| Formula | Symmetry | Method | Remark | Result |
|---|---|---|---|---|
| Mo₂NbNi | Fm3̄m, #225 | GGA-PBE | - | conventional cell volume 243.3 Å³; number of atoms in the cell 16 |
| Fe₂Ba₃O₆ | P2₁/c, #14 | HSE06 hybrid DFT | - | conventional cell volume 415.6 Å³; number of formula units Z 2 |
| TiVGe | P4/nmm | r2SCAN meta-GGA | - | conventional cell volume (Z = 2) 89.70 Å³ |
| ThTe4 | P4/nbm | r2SCAN+rVV10 | - | conventional cell volume 350.8 Å³; number of formula units Z 2 |
| Sn₃Cd₂ZnO₆ | P4mm, #99 | rev-vdW-DF2 | - | conventional cell volume 206.5 Å³; number of atoms in the cell 12 |
| RuNi₂Sc₆ | I4/mcm, #140 | r2SCAN meta-GGA | - | conventional cell volume 691.9 Å³; number of formula units Z 4; volume per atom 19.22 Å³ |
| Ti₂AlLiO₆ | Pmm2, #25 | GGA-PBE | - | conventional cell volume (10 atoms) 134.0 Å³ |
| Mn2Bi | P4/nmm | GGA-PBEsol | not the ground state | conventional cell volume (Z = 2) 100.8 Å³; volume per atom 16.80 Å³ |
| niobium arsenide | I4₁md, #109 | GGA-PBE | - | conventional cell volume (8 atoms) 142.1 Å³ |
| Li₂SrSiTe₄ | I4̄2m, #121 | MACE-MPA-0 (machine-learned potential) | - | conventional cell volume (16 atoms) 482.4 Å³ |
| Hg₃Cd₃SSe₅ | P3m1, #156 | GGA-PBEsol | - | conventional cell volume 336.7 Å³; number of atoms in the cell 12 |
| β1-trinickel silicide | - | r2SCAN meta-GGA | - | conventional cell volume 41.52 Å³; number of atoms in the cell 4 |
| B₂Al₂NAs₃ | C2, #5 | HISS | - | conventional cell volume 232.0 Å³; number of formula units Z 2 |
| In2SeS | R3m | MACE-MPA-0+D3(BJ) (machine-learned potential) | - | conventional cell volume (hexagonal axes) 344.6 Å³; number of formula units Z 3 |
| palladium ditelluride | Pnma, #62 | GGA-PBEsol | - | conventional cell volume 291.5 Å³; number of formula units Z 4 |
| Pb2TiHfO6 | P4/mmm | r2SCAN meta-GGA | - | conventional cell volume 131.4 Å³; number of formula units Z 1; volume per atom 13.14 Å³ |
| Au₄PdTi | C2/m, #12 | r2SCAN meta-GGA | - | conventional cell volume 198.8 Å³; number of formula units Z 2 |
| AcZr5Ga3 | Immm | r2SCAN meta-GGA | - | conventional cell volume (36 atoms) 819.7 Å³ |
| Cu₂OS | P2₁/m, #11 | GGA-PBEsol | - | conventional cell volume (8 atoms) 90.32 Å³; volume per atom 11.29 Å³ |
| BaLi₄Se₃ | R3̄m, #166 | r2SCAN+rVV10 | - | conventional cell volume (hexagonal axes) 537.8 Å³; number of atoms in the cell 24; volume per atom 22.41 Å³ |
| ω-Ta | P6/mmm | EAM (force field) | - | conventional cell volume (3 atoms) 52.28 Å³ |
| tantalum disulfide | R3̄m, #166 | vdW-DF3-opt1 | - | conventional cell volume (hexagonal axes) 174.2 Å³; number of atoms in the cell 9 |
| SnHf₂SiO₈ | I4̄m2, #119 | LAK | - | conventional cell volume 288.0 Å³; number of formula units Z 2 |
| Hf2CN | P4/mmm | PET-MAD-S 1.6 (machine-learned potential) | - | conventional cell volume 48.21 Å³; number of formula units Z 1 |